Q: What does DFT (r2SCAN) give for Fe7Co4Ga in P-1?
A: The elastic constant C<sub>11</sub> is 312 GPa, the elastic constant C<sub>12</sub> is 105 GPa, the elastic constant C<sub>13</sub> is 131 GPa, the elastic constant C<sub>22</sub> is 370 GPa, the elastic constant C<sub>23</sub> is 75.2 GPa and the elastic constant C<sub>33</sub> is 345 GPa.

Q: What does DFT (r2SCAN) give for ordered ZrAs<sub>0.75</sub>P<sub>0.25</sub> in P-3m1, no. 164?
A: The elastic constant C<sub>11</sub> is 197 GPa, the elastic constant C<sub>12</sub> is 86.6 GPa, the elastic constant C<sub>13</sub> is 95.1 GPa, the elastic constant C<sub>33</sub> is 230 GPa, the elastic constant C<sub>44</sub> is 117 GPa and the elastic constant C<sub>14</sub> is -3.0 GPa.

Task: estimate the r²SCAN+rVV10 result for Se<sub>6</sub>Sn<sub>3</sub>Te in P2<sub>1</sub>/m, no. 11.
Answer: elastic constant C<sub>11</sub> 40.2 GPa, elastic constant C<sub>12</sub> 22.2 GPa, elastic constant C<sub>13</sub> 18.4 GPa, elastic constant C<sub>22</sub> 73.5 GPa, elastic constant C<sub>23</sub> 16.9 GPa and elastic constant C<sub>33</sub> 36.2 GPa

Task: estimate the DFT (r2SCAN) result for Te<sub>4</sub>Ti<sub>2</sub>V in Cm, no. 8.
Answer: elastic constant C<sub>11</sub> 95.3 GPa, elastic constant C<sub>12</sub> 29.1 GPa, elastic constant C<sub>13</sub> 21.6 GPa, elastic constant C<sub>22</sub> 82.4 GPa, elastic constant C<sub>23</sub> 36.5 GPa and elastic constant C<sub>33</sub> 104 GPa

Q: What does r²SCAN+U and HSE06 give for CaLaFeCrO6 in Pc?
A: The elastic constant C<sub>44</sub> is 107 GPa, the elastic constant C<sub>55</sub> is 97.7 GPa, the elastic constant C<sub>66</sub> is 83.8 GPa, the elastic constant C<sub>15</sub> is -1.0 GPa, the elastic constant C<sub>25</sub> is 0.5 GPa and the elastic constant C<sub>35</sub> is -1.8 GPa.

Task: estimate the DFT (r2SCAN) result for Ga<sub>2</sub>Pd<sub>2</sub>YZn in P-3m1, no. 164.
Answer: elastic constant C<sub>11</sub> 192 GPa, elastic constant C<sub>12</sub> 96.9 GPa, elastic constant C<sub>13</sub> 69.8 GPa, elastic constant C<sub>33</sub> 127 GPa, elastic constant C<sub>44</sub> 33.0 GPa and elastic constant C<sub>14</sub> 33.7 GPa

Q: What does DFT (r2SCAN) give for BaGd<sub>2</sub>O<sub>10</sub>Si<sub>3</sub> in P2<sub>1</sub>/m, no. 11?
A: The elastic constant C<sub>46</sub> is 19.8 GPa.

Task: estimate the r²SCAN+U result for BiMoO4 in Pnc2.
Answer: elastic constant C<sub>11</sub> 226 GPa, elastic constant C<sub>12</sub> 120 GPa, elastic constant C<sub>13</sub> 58.4 GPa, elastic constant C<sub>22</sub> 205 GPa, elastic constant C<sub>23</sub> 79.7 GPa and elastic constant C<sub>33</sub> 128 GPa